Computed values

[r²SCAN+U] corrugated-layer LiFeO₂: shear modulus G = 85 GPa, Young's modulus = 210 GPa
[r²SCAN] Cu₃Ag (space group P4/nmm, #129): shear modulus G = 41.8 GPa, Young's modulus = 114 GPa, Poisson ratio = 0.37, crystal density = 9.58 g/cm³, bulk modulus of elasticity = 142 GPa, universal anisotropic index = 3.1
[r²SCAN+rVV10] PrAgAsP (space group Pnma, #62): shear modulus G = 47 GPa, Young's modulus = 119 GPa
[r²SCAN] BaRuRhAs₂ (space group I4̄m2, #119): shear modulus G = 45.2 GPa, Young's modulus = 116 GPa, Poisson ratio = 0.28, crystal density = 7.58 g/cm³, bulk modulus of elasticity = 83.3 GPa, universal anisotropic index = 1.0
[r²SCAN+rVV10] ZnInAlSnN₄ (space group Pc, #7): shear modulus G = 78 GPa, Young's modulus = 203 GPa
[r²SCAN] Ba₂SrLaO₄ (space group P2/m, #10): shear modulus G = 48.5 GPa, Young's modulus = 124 GPa, Poisson ratio = 0.28, crystal density = 6.19 g/cm³, bulk modulus of elasticity = 91.9 GPa, universal anisotropic index = 0.06
[r²SCAN] Nd₈SiO₄(AsO₄)₇ (space group I222, #23): shear modulus G = 45 GPa, Young's modulus = 121 GPa
[r²SCAN] Y₂Nb₃Si₄ (space group Pnma, #62): shear modulus G = 101 GPa, Young's modulus = 246 GPa
[r²SCAN+rVV10] NiAs-type MgSe: shear modulus G = 39 GPa, Young's modulus = 98 GPa
[r²SCAN+U] PbFeGe₃O₇(OH)₂·H₂O (space group P2₁/m, #11): shear modulus G = 46.2 GPa, Young's modulus = 121 GPa, Poisson ratio = 0.30, crystal density = 5.31 g/cm³, bulk modulus of elasticity = 102 GPa, universal anisotropic index = 0.23
[r²SCAN] Fe₇InN₂ (space group Fm3̄m, #225): shear modulus G = 75.7 GPa, Young's modulus = 201 GPa, Poisson ratio = 0.33, crystal density = 7.78 g/cm³, bulk modulus of elasticity = 194 GPa, universal anisotropic index = 0.11
[r²SCAN] Pr3Si2S8I (space group C2/c): shear modulus G = 24.0 GPa, Young's modulus = 62.5 GPa, Poisson ratio = 0.30, crystal density = 4.17 g/cm³, bulk modulus of elasticity = 51.1 GPa, universal anisotropic index = 0.62; vs observed: density = 4.326 g/cm³ (monoclinic, single crystal, calculated from X-ray cell)